When CaPdGa₃ (Cmcm) is calculated with DFT-r2SCAN, the calcium 3d density of states at the Fermi energy per eV per calcium atom is 0.23, the palladium 4d density of states at the Fermi energy per eV per palladium atom is 0.15, the gallium 4s density of states at the Fermi energy per eV per gallium atom is 0.032 and the gallium 4p density of states at the Fermi energy per eV per gallium atom is 0.22.
When HfNiPtCu (I4̄m2) is calculated with DFT-r2SCAN, the hafnium 5d density of states at the Fermi energy per eV per hafnium atom is 0.58, the nickel 3d density of states at the Fermi energy per eV per nickel atom is 0.23, the platinum 5d density of states at the Fermi energy per eV per platinum atom is 0.12 and the copper 3d density of states at the Fermi energy per eV per copper atom is 0.097.
When La₃Mg₄Ge₄ (Immm) is calculated with DFT-r2SCAN, the lanthanum 5d density of states at the Fermi energy per eV per lanthanum atom is 0.57, the lanthanum 4f density of states at the Fermi energy per eV per lanthanum atom is 0.053, the germanium 4s density of states at the Fermi energy per eV per germanium atom is 0.022 and the germanium 4p density of states at the Fermi energy per eV per germanium atom is 0.095.
We ran DFT-r2SCAN on MgAg₂ (Cmcm) and found that its silver 4d density of states at the Fermi energy per eV per silver atom is 0.032.
When Nb₂V₃Fe (P6₃/mmc) is calculated with DFT-r2SCAN, the niobium 4d density of states at the Fermi energy per eV per niobium atom is 0.57, the vanadium 3d density of states at the Fermi energy per eV per vanadium atom is 0.73 and the iron 3d density of states at the Fermi energy per eV per iron atom is 0.64.
When Ni₂Rh₂Zn (C2/m) is calculated with DFT-r2SCAN, the nickel 3d density of states at the Fermi energy per eV per nickel atom is 0.80, the rhodium 4d density of states at the Fermi energy per eV per rhodium atom is 1.05 and the zinc 3d density of states at the Fermi energy per eV per zinc atom is 0.023.
When Ba₂CaSn₂Sb₄ (C2/m) is calculated with r2SCAN+rVV10, the barium 5d density of states at the Fermi energy per eV per barium atom is 0.31, the calcium 3d density of states at the Fermi energy per eV per calcium atom is 0.15, the tin 5s density of states at the Fermi energy per eV per tin atom is 0.16, the tin 5p density of states at the Fermi energy per eV per tin atom is 0.19, the antimony 5s density of states at the Fermi energy per eV per antimony atom is 0.025 and the antimony 5p density of states at the Fermi energy per eV per antimony atom is 0.24.
We ran DFT-r2SCAN on ScIrAl₅ (P4/mmm) and found that its scandium 3d density of states at the Fermi energy per eV per scandium atom is 0.54, its iridium 5d density of states at the Fermi energy per eV per iridium atom is 0.27 and its aluminum 3p density of states at the Fermi energy per eV per aluminum atom is 0.18.
We ran DFT-r2SCAN on HfZr2Zn (P4/mmm) and found that its hafnium 5d density of states at the Fermi energy per eV per hafnium atom is 0.68, its zirconium 4d density of states at the Fermi energy per eV per zirconium atom is 1.27 and its zinc 3d density of states at the Fermi energy per eV per zinc atom is 0.014.
When BaPdZn (P-6m2) is calculated with DFT-r2SCAN, the barium 5d density of states at the Fermi energy per eV per barium atom is 0.58, the palladium 4d density of states at the Fermi energy per eV per palladium atom is 0.11 and the zinc 3d density of states at the Fermi energy per eV per zinc atom is 0.005.
We ran r2SCAN+rVV10 on LaAgBi₂ (P4/nmm) and found that its lanthanum 5d density of states at the Fermi energy per eV per lanthanum atom is 0.22, its lanthanum 4f density of states at the Fermi energy per eV per lanthanum atom is 0.098, its silver 4d density of states at the Fermi energy per eV per silver atom is 0.047, its bismuth 6s density of states at the Fermi energy per eV per bismuth atom is 0.017 and its bismuth 6p density of states at the Fermi energy per eV per bismuth atom is 0.38.
We ran DFT-r2SCAN on Ti₃ZnIn (C2/m) and found that its titanium 3d density of states at the Fermi energy per eV per titanium atom is 0.89, its zinc 3d density of states at the Fermi energy per eV per zinc atom is 0.010, its indium 5s density of states at the Fermi energy per eV per indium atom is 0.009 and its indium 5p density of states at the Fermi energy per eV per indium atom is 0.14.
When Li₄Y₃ThS₈ (R3̄m) is calculated with DFT-r2SCAN, the yttrium 4d density of states at the Fermi energy per eV per yttrium atom is 0.61, the thorium 6d density of states at the Fermi energy per eV per thorium atom is 0.87, the thorium 5f density of states at the Fermi energy per eV per thorium atom is 0.19 and the sulfur 3p density of states at the Fermi energy per eV per sulfur atom is 0.053.
When BaY₅Bi₆ (C2/m) is calculated with r2SCAN+rVV10, the barium 5d density of states at the Fermi energy per eV per barium atom is 0.15, the yttrium 4d density of states at the Fermi energy per eV per yttrium atom is 0.14, the bismuth 6s density of states at the Fermi energy per eV per bismuth atom is 0.002 and the bismuth 6p density of states at the Fermi energy per eV per bismuth atom is 0.30.
When Cu₆Zn₃Ga₂ (C2/m) is calculated with DFT-r2SCAN, the copper 3d density of states at the Fermi energy per eV per copper atom is 0.068, the zinc 3d density of states at the Fermi energy per eV per zinc atom is 0.006, the gallium 4s density of states at the Fermi energy per eV per gallium atom is 0.046 and the gallium 4p density of states at the Fermi energy per eV per gallium atom is 0.31.
When TiPd₅In₂ (I4/mmm) is calculated with DFT-r2SCAN, the titanium 3d density of states at the Fermi energy per eV per titanium atom is 0.51, the palladium 4d density of states at the Fermi energy per eV per palladium atom is 0.13, the indium 5s density of states at the Fermi energy per eV per indium atom is 0.031 and the indium 5p density of states at the Fermi energy per eV per indium atom is 0.27.